Calculated properties

formula	symmetry	method	remark	result
Ga3FeLa4O12	R-3c	r2SCAN+U	-	magnetic moment per formula unit 0.00 μB
Fe3Sb4O6F6	R3m	r2SCAN+U	-	net magnetic moment per formula unit 0.00 μB
Ti3Ru2Os2Sb2	R-3m	r2SCAN	-	net moment 0.00 μB per formula unit
Sr4ZrTi3O12	Pmmm	r2SCANh	-	total magnetic moment 0.00 μB per formula unit
GaInCa2ON2	Pnma	r2SCAN	-	net moment 0.00 μB/formula unit
Sc2PS	R-3m	r2SCAN+rVV10	-	net moment 0.00 μB/formula unit
RbRuF6 (rubidium hexafluororuthenate(V))	R-3m	PBEsol0	other calculations of this phase find no net moment	net moment 3.00 μB per formula unit
AlSeBr7	R3m	r2SCAN+rVV10	-	net magnetic moment 0.00 μB per formula unit
Fe4Ti4Si7	I4/mmm	r2SCAN	-	magnetic moment 0.00 μB per formula unit
ZrNa2N2	P-3m1	vdW-DF-cx	-	magnetic moment 0.00 μB per formula unit
Tc2N	P63/mmc	PBEsol	-	magnetic moment per formula unit 0.00 μB
InCu2Ca2	P4/mbm	PBE	-	net moment per formula unit 0.00 μB